According to r2SCAN meta-GGA, B6P [R-3m] has a static dielectric constant of 8.
According to r2SCAN with spin–orbit coupling, gamma′-gallium(II) selenide has a valence spin splitting of 0.00 meV, a valence spin splitting coefficient α of 0.00 eV Å, a conduction spin splitting of 0.00 meV and a conduction spin splitting coefficient α of 0.00 eV Å.
According to HSE06 hybrid DFT, CdZn2SeTe2 [Imm2, No. 44] has a volume of 29 Å³/atom.
According to DFT (PBEsol), TiCo2Ni [I-4m2] has a volume of 11 Å³/atom.
According to r2SCAN+rVV10, pyrite-type PdAs2(110) on top of hexagonal MnBi(10-10) has a work of separation of 1.46 J/m², a shortest distance across of 2.55 Å and a contact potential of 0.42 eV.
At the r2SCAN meta-GGA level, HfPtGa [P-62m, No. 189] shows a field gradient Vzz (Hf) of -9.39 ×10²¹ V/m², a quadrupole coupling size (Hf) of 765 MHz, a highest NQR line (Hf) of 159 MHz, a field gradient Vzz (Ga) of 2.68 ×10²¹ V/m² and a field gradient's asymmetry (Ga) of 0.87.
At the r2SCAN+U shifted to the HSE06 gap level, Na4LiCoF8 [Cmmm, No. 65] shows a refractive index at long wavelengths of 1.38, an electronic permittivity of 1.91, a refractive index at 589 nm of 1.40, a birefringence at long wavelengths of 0.035, a birefringence at 589 nm of 0.040 and a Abbe number of 37.
At the MN15-L level, Sc2HfN [Immm] (+2.4% biaxial strain in the (001) plane) shows a density of states within about 0.2 eV of the Fermi level of 0.703 states/eV per atom and a mean Fermi velocity of 2.933 10⁵ m/s.